First-principles data

crystal	space group	system	method	remark	formation energy [eV per atom]	observed
monoclinic WO2	No. 14	-	r²SCAN0	-	-2.0	formation enthalpy = -589.5 kJ/mol (298.15 K)
Li8Pb3	R-3m	-	DFT (r2SCAN)	-	-0.4	-
SrP2	No. 14	-	DFT (r2SCAN)	-	-1.0	-
Cr3BO6	No. 62	-	r²SCAN+U	-	-2.4	-
Rb6ZnCl8	No. 148	-	r²SCAN+rVV10	-	-2.1	-
La2PdSn3	No. 8	-	DFT (r2SCAN)	-	-0.8	-
LaCo	R-3m	-	DFT (r2SCAN)	-	0.0	-
Cs2Pt	No. 194	-	DFT (r2SCAN)	-	-0.1	-
CuScSeS	No. 156	-	DFT (r2SCAN)	-	-1.4	-
NiWAs2	No. 194	-	DFT (r2SCAN)	-	-0.2	-
ZrNi4Al8	I4/mmm	-	DFT (r2SCAN)	-	-0.6	-
Y2Pt4CuP3	No. 115	-	DFT (r2SCAN)	-	-1.0	-
Ca2Ag3Au	No. 8	-	DFT (r2SCAN)	-	-0.4	-
Hf4AsPTe4	No. 12	-	rVV10	-	-0.9	-
EuCl2	No. 62	-	r²SCAN+rVV10	-	-2.8	formation enthalpy = -194 kcal/mol (298 K)
Tl2Co3AcF12	No. 148	-	r²SCAN+U	-	-2.7	-
NiZnC4N4	No. 132	-	PET-OMat-S (machine-learned potential)	-	0.1	-
K2Na(CO3)(HCO3)·2H2O	No. 62	-	r²SCAN+rVV10	-	-1.6	-
MnSbTe	P3m1	sheet, 1 layer	r²SCAN+rVV10	-	0.0	-
CaGa	Pnma	-	DFT (r2SCAN)	-	-0.5	-
Sc2FeRuIn2	No. 38	-	DFT (r2SCAN)	-	-0.2	-
BaIrPtGa2	No. 129	-	DFT (LDA)	doubtful: it includes the strain energy of another functional's geometry	-0.7	-
NiAu4Ag	P4/mmm	-	DFT (r2SCAN)	-	0.0	-
LiCa2PuTe4	No. 10	-	r²SCAN+rVV10	-	-1.6	-
GaGe2P	No. 25	-	hybrid DFT (HSE06)	-	-0.1	-
Ta4Os2NiPdSn4	No. 82	-	MACE-MPA-0 (machine-learned potential)	-	-0.1	-
Y3Zn4Si4	No. 71	-	DFT (r2SCAN)	-	-0.6	-
Zr2Mo2CN3	No. 65	-	PBEsol+SOC	doubtful: it includes the strain energy of another functional's geometry	-0.9	-
SrAg2SiTe3Se	No. 1	-	TPSS	doubtful: it includes the strain energy of another functional's geometry	-0.5	-
YScTa	No. 107	-	SevenNet-l3i5 (machine-learned potential)	-	0.3	-
Nb2TaVC2	No. 8	-	DFT-PBEsol	-	-0.5	-
Mo3B2	No. 127	-	DFT (r2SCAN)	-	-0.4	-